GaP, O(P)-Va(P) pair
functional: hybrid DFT (HSE06)
remark: the host may rearrange around O_P–v_P(+2); O_P–v_P can rearrange into a lower defect; v_P can rearrange into a lower defect
binding energy (positive if bound) for EF at the VBM: -0.09 eV

tetragonal Al2TeS2 (I41md), T = 600 K
functional: r²SCAN+rVV10
median mean free path Λ of thermal energy carriers: 69 nm
median heat-carrier speed: 2.3 km/s
τ_median of heat-conducting phonons: 27 ps

Ba3CaO4 (Amm2), electrons
functional: HSE06 + SOC
thermoelectric power at 300 K and a carrier density of 1e+18 cm⁻³: -466 μV/K
thermoelectric power at 300 K and a carrier density of 1e+19 cm⁻³: -273 μV/K
thermoelectric power at 300 K and a carrier density of 1e+20 cm⁻³: -112 μV/K
thermoelectric power at 300 K and a carrier density of 1e+21 cm⁻³: -47 μV/K

Rb2WI6 (I4/m)
functional: r²SCAN+U+rVV10
hole effective mass in the ab plane: 0.86 m_e
c-axis hole effective mass: 2.5 m_e